First-principles data

r²SCAN gives Cs₃AcAs₂O₆ (P3̄m1, no. 164) a CBM effective mass of 2.00 mₑ.
r²SCAN gives ordered AlAs₀.₅Sb₀.₅ (R3m, no. 160) a CBM effective mass of 0.13 mₑ.
r2SCAN+rVV10 gives CsAg₃HfS₄ (P4̄3m, no. 215) a CBM effective mass of 0.35 mₑ.
r2SCAN+rVV10 gives hafnium(IV) iodide (C2/c, no. 15) a CBM effective mass of 2.00 mₑ.
r2SCAN+rVV10 predicts that Cs₄Y₃NpTe₈ (R3̄m, no. 166) has a CBM effective mass of 0.52 mₑ.
PBEsol+D3(BJ) predicts that ZnGaAlS₄ (I4̄, no. 82) (+2.4% equibiaxial strain in (001), other strain components zero) has a CBM effective mass of 0.24 mₑ.
r2SCAN+rVV10 gives Cs₂Ca₃Br₈ (C2/m, no. 12) a CBM effective mass of 0.44 mₑ.
HSE06 with spin-orbit coupling where it matters, over all directions predicts that ZnGa3ON3 (R3m) has a CBM effective mass of 0.21 mₑ.
r2SCAN+rVV10 gives AlB₃P₃As (Pm, no. 6) a CBM effective mass of 0.35 mₑ.
r2SCAN+rVV10 predicts that KAgNpTe₃ (Cmcm, no. 63) has a CBM effective mass of 4.90 mₑ.
optB88-vdW predicts that ordered Mg₀.₂₅Zn₀.₂₅Hg₀.₅Te (I4̄2m, no. 121) has a CBM effective mass of 0.04 mₑ.
r2SCAN+SOC predicts that Fr2NaScBr2Cl4 (I4/mmm) (remark: doubtful) has a CBM effective mass of 2.99 mₑ.
r²SCAN predicts that Na₂LiVO₄ (Pmn2₁, no. 31) has a CBM effective mass of 20.00 mₑ.
PBEsol predicts that Ba₂BiTaO₆ (Pmm2, no. 25) (uniaxially strained by -2% along [010]) (remark: doubtful: the result may have an error that comes from the set-up or the analysis) has a CBM effective mass of 1.26 mₑ.
r²SCAN gives CsRb3Cd2Pb2 (Pm) a CBM effective mass of 0.47 mₑ.
r2SCAN+rVV10 gives BaSr₃Sb₂O (I4mm, no. 107) a CBM effective mass of 0.25 mₑ.
r2SCAN+rVV10 predicts that Cs₂RuBr₆ (I4/mmm, no. 139) has a CBM effective mass of 17.00 mₑ.
r2SCAN+rVV10 predicts that AgHg₂InBr₄ (P1, no. 1) has a CBM effective mass of 0.72 mₑ.
r²SCAN predicts that In₂Cr₂TiS₆ (C2/m, no. 12) has a CBM effective mass of 2.70 mₑ.
r2SCAN+U gives TlCrMo₂O₈ (P3̄m1, no. 164) a CBM effective mass of 2.10 mₑ.
r2SCAN+rVV10 gives Cs₃HgBr₅ (Pnma, no. 62) a CBM effective mass of 0.67 mₑ.
LDA predicts that Au₃NbSe₃Te (R3m, no. 160) has a CBM effective mass of 0.21 mₑ.
r2SCAN+U predicts that YUF₆ (Fm3̄m, no. 225) has a CBM effective mass of 0.65 mₑ.
r²SCAN predicts that La₃ZnAlS₇ (P6₃, no. 173) has a CBM effective mass of 1.20 mₑ.